At the r2SCAN+rVV10 level, the Nb (110)/CrB-structured VB (111) interface (remark: this method failed its lab check) shows a work of separation W$_{sep}$ of 4.82 J/m2, a min(W$_{sep}$, 2γ_metal) of 4.82 J/m2 and a contact angle of 19 °.
At the r²SCAN level, Sr2ScRh4As3 (P-4m2) shows an unscreened plasma frequency of 2.72 eV, a square root of the mean-square Fermi velocity of 3.83 ×10⁵ m/s, a ρ$_0$ × λ of 27.2 ×10⁻¹⁶ Ω m², a ħω_p,min of 2.64 eV, an ω$_p$,max of 2.87 eV and a resistivity × MFP along the best axis of 25.8 ×10⁻¹⁶ Ω m².
According to r2SCAN+U, CsFe$_2$F$_6$ (#62) has a Curie–Weiss θ of -199 K.
At the r2SCAN+rVV10 level, Ba3SnO (Imma) (at 300 K) shows a lattice contribution to the thermal conductivity of 0.99 W/(m·K), an isotopically pure lattice thermal conductivity of 0.99 W/(m·K), a lattice thermal conductivity at a grain size of 100 nm of 0.94 W/(m·K), a lattice contribution to the thermal diffusivity of 0.79 mm²/s, a heat capacity at constant volume (C$_v$) of 1.25 MJ/(m³ K) and a heat-capacity-weighted anharmonic phonon linewidth as a percentage of frequency of 7.3.
At the LDA level, TiPt$_2$In (#225) shows an electronic DOS in a window of about ±0.2 eV centered on the Fermi energy of 0.793 states/eV per atom, a mean Fermi velocity ⟨v$_F$⟩ of 3.862 10⁵ m/s, a C11 of 189.5 GPa, a C12 of 213.1 GPa and a C44 of 53.25 GPa.
At the HSE level, the MnRh$_5$In$_4$ (110) surface (#123) (6.7 Å film) shows an E$_{vac}$ − E$_F$ of 4.48 eV.
At the r²SCAN level, BiGaTeO6 (P-31c) shows an elastic stiffness constant C$_{11}$ of 281 GPa, an elastic stiffness constant C$_{12}$ of 128 GPa, an elastic stiffness constant C$_{13}$ of 98.8 GPa, an elastic stiffness constant C$_{33}$ of 186 GPa, an elastic stiffness constant C$_{44}$ of 76.3 GPa and an elastic stiffness constant C$_{15}$ of 26.7 GPa.
According to r²SCAN, the AlB2-type YSi$_2$ (10$\bar{1}$0) surface (outermost layer Si, subsurface Y) has an E$_{vac}$ − E$_F$ of 4.56 eV. When YSi2 (phase not stated) is measured, the work function is 3 eV.
At the HSE06+SOC level, holes in SbS$_2$ (#12) shows a 600 K Seebeck coefficient when doped to 1e+18 carriers per cubic centimeter of 611 uV/K, a 600 K Seebeck coefficient when doped to 1e+19 carriers per cubic centimeter of 414 uV/K, a 600 K Seebeck coefficient when doped to 1e+20 carriers per cubic centimeter of 229 uV/K and a 600 K Seebeck coefficient when doped to 1e+21 carriers per cubic centimeter of 95 uV/K.
At the r²SCAN level, the τ-boride Ti$_3$Ni$_{20}$B$_6$ (111) surface (no spin) shows a surface energy per unit area of 2.44 J/m2.
At the r2SCAN+rVV10, against HSE06's band edges level, a phosphorus interstitial defect in Ga$_7$Te$_{10}$ (#155) shows a donor ionisation energy (E$_C$ − E$_D$) of 0.95 eV, an acceptor charge transition level referenced to the VBM of 0.64 eV and a trap depth of the deepest defect level, relative to the nearest band edge of 0.64 eV.
At the r2SCAN+rVV10 level, AlGaGe$_2$Se$_2$ (#10) shows a harmonic average of the effective mass of holes over crystal directions of 0.193 m₀ and a mixing enthalpy with respect to R$\bar{3}$m GaGeSe and R$\bar{3}$m AlGeSe of -3.408 meV/atom.
According to r2SCAN+D3(BJ)-ATM, substitutional sulfur on the nitrogen site in CaPdBN (#129) (1 in 8) has a theoretical energy separation between the highest filled and lowest empty states of 0.000 eV.
According to GAM, Mo$_2$SnC (#160) has a cell volume per atom of 14.5 A^3/atom.
At the r2SCAN+rVV10 level, PbS (100) deposited on SrS (100) shows a work of separation W$_{sep}$ of 0.930 J/m2, a minimum distance across the interface d$_{min}$ of 2.97 angstrom and an interfacial dipole of 1.11 eV.
At the PET-OMat-S (machine-learned potential) level, CuGaSn (#69) shows an E$_f$ of 0.01 eV/atom.
At the r2SCAN+U level, KMn$_2$O(HPO$_4$)(PO$_4$) (#11) shows a net spin moment of 0.53 Bohr magnetons per atom.
According to r²SCAN, Ag1 Co1 N1 Ni2 (No. 123) has a magnitude of the Ni quadrupole coupling constant of 14.2 MHz, a highest zero-field quadrupole resonance frequency of the Ni nuclei of 7.88 MHz, an Ag-site V$_{zz}$ of -1.50 ×10²¹ V/m², an EFG asymmetry parameter η at the Ag site of 0.00, a N-site V$_{zz}$ of -1.06 ×10²¹ V/m² and an EFG asymmetry parameter η at the N site of 0.00.
According to r²SCAN, Ti$_4$CSb$_2$P (#164) has a Ti 3d electron count per atom (filled states) of 3.0, a mean energy of the filled titanium 3d states measured from the Fermi level of -2.31 eV, a C 2p electron count per atom (filled states) of 3.4, a mean energy of the filled carbon 2p states measured from the Fermi level of -3.18 eV, a Sb 5s electron count per atom (filled states) of 1.6 and a mean energy of the filled antimony 5s states measured from the Fermi level of -9.86 eV.
At the r2SCAN+SOC level, holes in K$_2$ZrGe$_2$O$_7$ (#15) shows a 300 K Seebeck coefficient when doped to 1e+18 carriers per cubic centimeter of 708 uV/K, a 300 K Seebeck coefficient when doped to 1e+19 carriers per cubic centimeter of 510 uV/K, a 300 K Seebeck coefficient when doped to 1e+20 carriers per cubic centimeter of 315 uV/K and a 300 K Seebeck coefficient when doped to 1e+21 carriers per cubic centimeter of 142 uV/K.
According to r²SCAN, MgZn$_2$Ga (#123) has a width of the energy range where the principal components of Re ε differ in sign of 0.00 eV and a mean imaginary part of the interband dielectric function from 800 to 2500 nm of 28.
According to LAK, FeSi$_2$ (#123) has an electronic DOS in a window of about ±0.2 eV centered on the Fermi energy of 0.377 states/eV per atom and a mean Fermi velocity ⟨v$_F$⟩ of 2.617 10⁵ m/s.
At the GGA-PBEsol level, ScTiCo$_2$Be$_{18}$Si$_4$ (#140) shows a net spin moment of 0.00 Bohr magnetons per atom.
According to r²SCAN, Sn-119 Mossbauer data on SrAg$_2$SnGe (#107) has a Sn IS vs. CaSnO$_3$ or SnO$_2$ of 1.93 mm/s, a quadrupole splitting ΔE$_Q$ of Sn of -0.32 mm/s, a Sn-site V$_{zz}$ of 3.84 ×10²¹ V/m² and an EFG asymmetry parameter η at the Sn site of 0.00.